Q: What does r2SCAN give for GaNi2Ho6 in #71?
A: The Ho 5d partial density of states at the Fermi level per eV per Ho atom is 0.84, the Ni 3d partial density of states at the Fermi level per eV per Ni atom is 0.36, the Ga 4s partial density of states at the Fermi level per eV per Ga atom is 0.036 and the Ga 4p partial density of states at the Fermi level per eV per Ga atom is 0.30.